In<sub>0.5</sub>Al<sub>0.5</sub>As/In<sub>0.5</sub>Ga<sub>0.5</sub>As(001) heterojunction with an interfacial Te_As defect, impurity sheet density 1.44×10¹⁴ cm⁻²; HSE06; segregation energy from bulk In<sub>0.5</sub>Ga<sub>0.5</sub>As: 0.06 eV; segregation energy from bulk In<sub>0.5</sub>Al<sub>0.5</sub>As: -0.21 eV; energy of partitioning from In<sub>0.5</sub>Ga<sub>0.5</sub>As into In<sub>0.5</sub>Al<sub>0.5</sub>As: 0.27 eV
C15H13F2NO4 (P-1); r2SCAN+rVV10; E<sub>form</sub>: -0.37 eV atom⁻¹
V<sub>2</sub>Sn (I4/mmm); MACE-MPA-0 (machine-learned potential); lowest ω<sub>opt</sub>(Γ) (< 0 if imaginary): 154.9 cm⁻¹
Ba5In (P4/mmm), -1.2% biaxial strain in the (100) plane; r2SCAN (remark: without LO-TO splitting); ω<sub>max</sub>(Γ): 86 cm⁻¹
Hf<sub>2</sub>ZrNi<sub>4</sub>Si<sub>4</sub> (Immm), uniaxial [001] strain of +1%; PBEsol; average volume per atom: 13.8 Å^3/atom
LiRh<sub>2</sub>Au<sub>2</sub>In<sub>7</sub> (P-1); r2SCAN; magnetic moment per atom: 0.00 Bohr magnetons per atom
MnV<sub>2</sub>S<sub>4</sub> (C2/m); r2SCAN + spin-orbit coupling; spin contribution to the magnetization: 0.10 T
Sr<sub>0.5</sub>Pb<sub>0.5</sub>SnO<sub>3</sub>/Ba<sub>0.5</sub>Sr<sub>0.5</sub>ZrO<sub>3</sub> heterostructure, strained to Ba<sub>0.5</sub>Sr<sub>0.5</sub>ZrO<sub>3</sub> (001); a dielectric-dependent hybrid + spin-orbit coupling (remark: this method failed a lab check: barrier for electrons); CBO (Ba<sub>0.5</sub>Sr<sub>0.5</sub>ZrO<sub>3</sub> − Sr<sub>0.5</sub>Pb<sub>0.5</sub>SnO<sub>3</sub>): 1.662 eV
Sc<sub>2</sub>NiSe (Cmcm); r2SCAN; E<sub>form</sub>: -1.12 eV atom⁻¹
WSeS (P-3m1), F incorporated on the Se sublattice (F<sub>Se</sub>); r2SCAN+rVV10 with HSE06 band edges; unpaired electron count at charge +1: 0.00; unpaired electron count at charge 0: 1; unpaired electron count at charge -1: 0.00
Ti<sub>3</sub>Nb<sub>3</sub>Si<sub>4</sub> (Amm2); r2SCAN; imaginary dielectric function ε<sub>2</sub> (interband only) at 0.5 eV: 37; imaginary dielectric function ε<sub>2</sub> (interband only) at 0.75 eV: 45; imaginary dielectric function ε<sub>2</sub> (interband only) at 1 eV: 41; imaginary dielectric function ε<sub>2</sub> (interband only) at 1.25 eV: 34; imaginary dielectric function ε<sub>2</sub> (interband only) at 1.5 eV: 30; imaginary dielectric function ε<sub>2</sub> (interband only) at 2 eV: 19
Ba<sub>6</sub>PI<sub>3</sub>Br<sub>2</sub> (C2/m); r2SCAN+rVV10; bandgap calculated with spin–orbit coupling (SOC): 0.00 eV
Ba<sub>6</sub>BiSb<sub>2</sub>At<sub>3</sub> (C2/m), 121Sb Mössbauer spectroscopy; r2SCAN+rVV10; isomer shift (IS) at the Sb site relative to InSb: 1.15 mm/s; antimony nuclear quadrupole coupling e²Qq: -1.97 mm/s; V<sub>zz</sub> at the Sb nucleus: 4.49 ×10²¹ V/m²; Sb-site field-gradient asymmetry parameter: 0.06
BaPtAl<sub>3</sub> (I4mm); r2SCAN; bulk modulus B: 74 GPa
SrPt<sub>3</sub>P (P4mm); r2SCAN; DOS at the Fermi level: 0.63 per eV per atom
Ti<sub>4</sub>TaC<sub>5</sub> (I4/m); PET-OMAD-S (machine-learned potential); bulk modulus B: 258 GPa
β-MoGe<sub>2</sub> (I4/mmm), uniaxial [001] strain of +0.8%; r2SCAN; average Poisson strain: -0.152 %
BaNi<sub>9</sub>As<sub>5</sub> (P6<sub>3</sub>/mmc); r2SCAN; average volume per atom: 14.5 Å^3/atom
Hf2Pd2Ag (P4/mbm); r2SCAN; bandgap calculated with spin–orbit coupling (SOC): 0.00 eV
trigonal Se (P3121); r2SCAN + spin-orbit coupling (remark: The undoped crystal's own electrons and holes change the coefficient by 10 μV/K or more up to 10¹⁸ per cm³ at 900 K, and the second set's often at heavier doping and lower temperature too. Those values hang on the gap, and on giving electrons and holes the same relaxation time. r2SCAN usually makes a gap too narrow. HSE06 gives these bands a gap of 1.54 eV); Seebeck coefficient S (undoped, DOS scattering, 600 K): -816 μV/K; Seebeck coefficient S (undoped, DOS scattering, 900 K): -507 μV/K
La<sub>3</sub>Ir<sub>2</sub>Al<sub>4</sub> (C2/m); r2SCAN; ⟨V<sub>Bader</sub>⟩(La): 23.9 Å³; ⟨V<sub>Bader</sub>⟩(Ir): 33.4 Å³; ⟨V<sub>Bader</sub>⟩(Al): 16.9 Å³
wurtzite AlN (P63mc), Zn on Al's site next to Zn on Al's site; r2SCAN; E<sub>bind</sub> for Zn<sub>Al</sub><sup>0</sup> + Zn<sub>Al</sub><sup>+</sup> ⇌ (Zn<sub>Al</sub>–Zn<sub>Al</sub>)<sup>+</sup> (energy released on pairing): 0.26 eV; E<sub>bind</sub> for Zn<sub>Al</sub><sup>0</sup> + Zn<sub>Al</sub><sup>0</sup> ⇌ (Zn<sub>Al</sub>–Zn<sub>Al</sub>)<sup>0</sup> (energy released on pairing): 0.20 eV; E<sub>bind</sub> for Zn<sub>Al</sub><sup>-</sup> + Zn<sub>Al</sub><sup>0</sup> ⇌ (Zn<sub>Al</sub>–Zn<sub>Al</sub>)<sup>-</sup> (energy released on pairing): 0.29 eV; E<sub>bind</sub> for Zn<sub>Al</sub><sup>-</sup> + Zn<sub>Al</sub><sup>-</sup> ⇌ (Zn<sub>Al</sub>–Zn<sub>Al</sub>)<sup>2-</sup> (energy released on pairing): -0.63 eV
Na<sub>2</sub>NiVS<sub>4</sub> (P-1); r2SCAN; splitting between the top valence band and the next same-spin band: 0.30 eV
Nd2SnS4 (I-42d), (110) surface; r2SCAN; surface energy σ: 0.55 J/m²
Zr<sub>3</sub>TaSe<sub>8</sub> (C2/m); HSE06+D3(BJ); D(E) averaged from about 0.4 eV below to about 0.4 eV above E<sub>F</sub>: 0.249 states/eV per atom
LiTiSi<sub>2</sub>O<sub>6</sub> pyroxene; r2SCAN+U and HSE06; band center of the strongest IR absorption: 867 cm⁻¹; highest infrared intensity among the vibrational modes: 1424 km/mol; infrared intensity sum: 8827 km/mol; maximum polar-mode LO frequency ω<sub>LO</sub>: 1184 cm⁻¹
La<sub>3</sub>AlSe<sub>6</sub> (Cmc2<sub>1</sub>); r2SCAN+rVV10; modulus of elasticity in shear: 21.7 GPa; Young's modulus: 57.4 GPa; ν: 0.32; theoretical density: 5.22 g cm⁻³; inverse volume compressibility: 53.5 GPa; universal anisotropy index A^U: 0.23
HgCd<sub>2</sub>Se<sub>2</sub>S (Cmc2<sub>1</sub>), p-type conduction; r2SCAN + spin-orbit coupling (remark: The undoped crystal's own electrons and holes change the coefficient by 10 μV/K or more up to 10¹⁸ per cm³ at 600 K and up to 10¹⁹ at 900 K, and the second set's often at heavier doping and lower temperature too. Those values, of which some even have their sign reversed, hang on the gap, and on giving electrons and holes the same relaxation time. r2SCAN usually makes a gap too narrow. HSE06 gives these bands a gap of 1.11 eV); max. power factor/τ (T = 300 K): 7.5 ×10¹⁰ W/(m K² s); max. power factor/τ (T = 600 K): 25 ×10¹⁰ W/(m K² s); max. power factor/τ (T = 900 K): 44 ×10¹⁰ W/(m K² s)
CoV (Pm-3m), (1 1 0) facet, 6.1 Å thick film; r2SCAN (remark: doubtful); magnetic moment per atom: 0.17 Bohr magnetons per atom
La<sub>5</sub>SbSe<sub>4</sub> (Immm); r2SCAN+rVV10; bulk modulus B: 71 GPa
Sb<sub>2</sub>XeF<sub>16</sub> (P-1); r2SCAN+rVV10; E<sub>form</sub>: -1.86 eV atom⁻¹
V<sub>2</sub>Fe<sub>3</sub>Ge<sub>2</sub> (R3m), (01-12) facet, terminated by 2 V over 2 Fe, from the bulk band edges; HSE06; surface electron affinity (EA): 2.95 eV